Computed values

r2SCAN predicts that tetragonal Ca2MgPd3Sn4 (P-4m2) has a formation energy relative to the convex hull of 81 meV per atom, an E_coh per atom of 3.74 eV/atom, a DOS at E_F of 0.45 per eV per atom, a bare electronic specific heat coefficient γ of 10.7 mJ/(mol K²), a density of 6.51 g/cc and an E_form (SOC) of -0.617 eV/atom. r2SCAN gives orthorhombic Ca2Ge4Rh5 (Fmmm) a formation energy relative to the convex hull of 64 meV per atom, an E_coh per atom of 5.01 eV/atom, a DOS at E_F of 0.45 per eV per atom, a bare electronic specific heat coefficient γ of 11.7 mJ/(mol K²) and a density of 7.38 g/cc. r2SCAN predicts that trigonal AlBiO6Ta (P312) has a formation energy relative to the convex hull of 111 meV per atom, an E_coh per atom of 5.86 eV/atom, a DOS at E_F of 0.31 per eV per atom, a bare electronic specific heat coefficient γ of 6.66 mJ/(mol K²), a density of 7.97 g/cc and an E_form (SOC) of -2.368 eV/atom. r2SCAN predicts that Hf6ZnSe2 (P-62m) has a formation energy relative to the convex hull of 120 meV per atom, an E_coh per atom of 5.53 eV/atom, a DOS at E_F of 0.39 per eV per atom, a bare electronic specific heat coefficient γ of 8.28 mJ/(mol K²), a density of 12.46 g/cc and an E_form (SOC) of -0.568 eV/atom. r2SCAN predicts that tetragonal CeCoGe (P4/nmm) has a formation energy relative to the convex hull of 9 meV per atom, an E_coh per atom of 4.78 eV/atom, a DOS at E_F of 1.23 per eV per atom, a bare electronic specific heat coefficient γ of 8.67 mJ/(mol K²) and a density of 7.68 g/cc. r2SCAN predicts that LiSr2PtO6 (P21/c) has a formation energy relative to the convex hull of 54 meV per atom, an E_coh per atom of 4.58 eV/atom, a DOS at E_F of 0.09 per eV per atom, a bare electronic specific heat coefficient γ of 2.1 mJ/(mol K²), a density of 6.44 g/cc and an E_form (SOC) of -1.803 eV/atom. r2SCAN+rVV10 gives cubic Pd3Te4V (P-43m) a formation energy relative to the convex hull of 137 meV per atom, an E_coh per atom of 3.85 eV/atom, a DOS at E_F of 0.69 per eV per atom, a bare electronic specific heat coefficient γ of 13.12 mJ/(mol K²), a density of 6.91 g/cc and an E_form (SOC) of -0.301 eV/atom. r2SCAN+rVV10 predicts that rhombohedral Ge3SSe3Y8 (R-3m) has a formation energy relative to the convex hull of 68 meV per atom, an E_coh per atom of 5.48 eV/atom, a DOS at E_F of 0.33 per eV per atom, a bare electronic specific heat coefficient γ of 11.9 mJ/(mol K²) and a density of 5.23 g/cc. r2SCAN gives Fe4Zn9 (I-43m) a formation energy relative to the convex hull of 0.0 meV per atom, an E_coh per atom of 2.48 eV/atom, a DOS at E_F of 0.31 per eV per atom, a bare electronic specific heat coefficient γ of 9.6 mJ/(mol K²) and a density of 7.70 g/cc. r2SCAN predicts that Fe4PdAl5 (P4/mmm) has a formation energy relative to the convex hull of 42 meV per atom, an E_coh per atom of 4.41 eV/atom, a DOS at E_F of 0.46 per eV per atom, a bare electronic specific heat coefficient γ of 10.8 mJ/(mol K²) and a density of 6.08 g/cc. r2SCAN gives hexagonal AsLuPd (P-62m) a formation energy relative to the convex hull of 27 meV per atom, an E_coh per atom of 5.00 eV/atom, a DOS at E_F of 0.11 per eV per atom, a bare electronic specific heat coefficient γ of 0.75 mJ/(mol K²) and a density of 10.73 g/cc. r2SCAN predicts that hexagonal C6Eu (P6_3/mmc) has a formation energy relative to the convex hull of 0.0 meV per atom, an E_coh per atom of 6.95 eV/atom, a DOS at E_F of 0.24 per eV per atom, a bare electronic specific heat coefficient γ of 3.92 mJ/(mol K²) and a density of 4.83 g/cc.